Simulation summary

compound; space group; system; theory; remark; result
C18H34N4NiO14; P-1; -; r2SCAN+rVV10; -; magnetic moment 0.0 μB per atom
C8H6N2O2Se4; P-1; +1.6% biaxial strain in the (100) plane; rVV10; -; "hole mass (harmonic mean over directions) 0.457 m_e; energy relative to the unstrained cell 0.171 meV/atom; mean in-plane stress, positive in tension 0.115 GPa"
LiH2PO4; Pna2_1; -; DFT (r2SCAN); -; "elastic constant (C44) 22.7 GPa; elastic constant (C55) 22.8 GPa; elastic constant (C66) 23.5 GPa"
Mn2AlO6; P-31m; -; r2SCAN+U; -; "field gradient Vzz (Mn) 0.83 ×10²¹ V/m²; field gradient's asymmetry (Mn) 0.00; quadrupole coupling size (Mn) 6.62 MHz; highest NQR line (Mn) 1.99 MHz; field gradient Vzz (Al) 0.06 ×10²¹ V/m²; field gradient's asymmetry (Al) 0.00"
Mn2PdAu2; C2/m; -; DFT (r2SCAN); -; sizes of spin moments (with spin-orbit coupling, Mn) 4.16 μB
LaNiPdSbAs; P4/nmm; -; DFT (r2SCAN); -; "band centre from the Fermi level (filled shells, As 4s) -11.58 eV; electrons per atom (filled shells, As 4p) 3.7; band centre from the Fermi level (filled shells, As 4p) -3.65 eV"
Pd8ZnSb2; Immm; -; DFT (r2SCAN); -; computed band gap with spin-orbit coupling 0.00 eV
Ba3GeO5; P-43m; electrons as charge carriers; r2SCAN+SOC; -; "Seebeck coefficient at 300 K (doping 1e+18 per cm³) -381 μV/K; Seebeck coefficient at 300 K (doping 1e+19 per cm³) -193 μV/K; Seebeck coefficient at 300 K (doping 1e+20 per cm³) -58 μV/K"
LaScSe3; Pnma; at 600 K; r2SCAN+rVV10; -; "lattice thermal conductivity (a) 0.73 W/(m K); lattice thermal conductivity (b) 1.3 W/(m K); lattice thermal conductivity (c) 0.72 W/(m K)"
YGa2BO6; C2/c; electrons as charge carriers; HSE06+SOC; -; "Seebeck coefficient at 900 K (doping 1e+18 per cm³) -540 μV/K; Seebeck coefficient at 900 K (doping 1e+19 per cm³) -343 μV/K; Seebeck coefficient at 900 K (doping 1e+20 per cm³) -161 μV/K"
Pb2Ti3O8; C2/m; +1% biaxial strain in the (010) plane; DFT (r2SCAN); without LO-TO splitting; highest zone-center phonon 679 cm⁻¹
RaMn2P2; I4/mmm; -; DFT (r2SCAN); -; "electron density of states mass 0.76 m_e; effective density of conduction states at 300 K 1.7e+19 per cm³; distance to the next conduction band of its spin 0.18 eV; hole mass 1.1 m_e; hole density of states mass 2.0 m_e; effective density of valence states at 300 K 7.2e+19 per cm³"
AgBi2IrO6; R3; -; DFT (r2SCAN); -; "sunlight absorbed by an opaque piece 70 %; daylight through a 10 nm film 70 %; width of hyperbolic range 0.05 eV; mean interband ε2 from 800 to 2500 nm 13"
Ti3PdC2; P6_3/mmc; -; DFT (r2SCAN); -; "absorption of a small sphere in water (400 to 700 nm) 14 μm²/μm³; absorption of a small sphere in water (700 to 1350 nm) 5.6 μm²/μm³"
CaAu2AgZn2; P-3m1; -2% biaxial strain in the (0001) plane; DFT (PBEsol); -; lowest optical phonon at the zone centre (negative if imaginary) 62.90 cm⁻¹
Ru3Se8; R-3; 99Ru Mössbauer spectroscopy; DFT (r2SCAN); -; isomer shift against Ru metal (Ru) -0.52 mm/s
Pd3AuBi; P2_1/m; -; DFT (r2SCAN); -; "plasma frequency 4.48 eV; rms Fermi velocity 5.58 ×10⁵ m/s; resistivity times mean free path 14.4 ×10⁻¹⁶ Ω m²; lowest plasma frequency 3.96 eV; highest plasma frequency 5.16 eV; resistivity times mean free path along best axis 11.4 ×10⁻¹⁶ Ω m²"
(101) TmPO4 surface; I4_1/amd; terminated by Tm over 2 O; DFT (r2SCAN); -; surface energy 1.4 J/m²
NiAuIn; Imma; +2% uniaxial strain along [010]; DFT (r2SCAN); -; volume 18 Å³ per atom
a-As13Sb17Te70 (at.%); -; -; r2SCAN+rVV10; "a learned potential made the glass; its conductivities tend to be high"; "Cahill-Pohl minimum thermal conductivity at 300 K 0.23 W/(m K); Cahill-Pohl minimum thermal conductivity at high temperature 0.24 W/(m K); longitudinal speed of sound 2.20 km/s; transverse speed of sound 1.15 km/s"
LiHfPtAl; F-43m; -; DFT (r2SCAN); -; electron effective mass 1.66 electron masses
LiAcI4; C2/m; -; r2SCAN+rVV10; -; "hole density of states mass 3.1 m_e; effective density of valence states at 300 K 1.4e+20 per cm³; distance to the next valence band 0.25 eV"
Rb2TiI4F2; C2/m; -; r2SCAN+rVV10; -; "field gradient Vzz (Rb) -1.82 ×10²¹ V/m²; field gradient's asymmetry (Rb) 0.42; quadrupole coupling size (Rb) 5.88 MHz; highest NQR line (Rb) 3.02 MHz; field gradient Vzz (Ti) -13.0 ×10²¹ V/m²; field gradient's asymmetry (Ti) 0.01"
Ca3Ni4Ge4; Immm; -; DFT (r2SCAN); -; "reflectance (450 nm) 47 %; reflectance (550 nm) 52 %; reflectance (633 nm) 58 %; reflectance (650 nm) 58 %"
C15H15F2N3O4S; P-1; -; r2SCAN+rVV10; -; "field gradient Vzz (S) -20.1 ×10²¹ V/m²; field gradient's asymmetry (S) 0.40; quadrupole coupling size (S) 33.8 MHz; highest NQR line (S) 17.3 MHz"
Mg3V2O8; Cmce; -; a photodiode's simulation (drift-diffusion, with HSE06's gap and AMSET on r2SCAN's bands); -; "photodiode bandwidth 0.45 GHz; bandwidth-efficiency product 0.45 GHz; saturation current density 35.7 A/cm²; quantum efficiency at 193 nm 100 %"
SrEuMnSe3; Cmcm; -; r2SCAN+rVV10; -; "nearest neighbours (Mn–Se) 2.49 Å; nearest neighbours (Eu–Se) 3.01 Å; nearest neighbours (Sr–Se) 3.17 Å"
(10-10) MgAu2Ga surface; P6_3/mmc; 3.8 Å film; r2SCAN+SOC; -; work function 4.3 eV
HfMo2 on GaN(10-10); -; -; DFT (r2SCAN); -; interface energy 0.28 J/m²
B5P3AsSb; R3m; -; DFT (r2SCAN); -; lowest optical phonon at the zone centre (negative if imaginary) 95.12 cm⁻¹
Mg2AgAu5; Pbam; -; DFT (r2SCAN); -; states at the Fermi level 0.28 per eV per atom
(010) Ba2Ca2LaFe5O13 surface; Ima2; -; r2SCAN+U; -; surface ionization energy 5.1 eV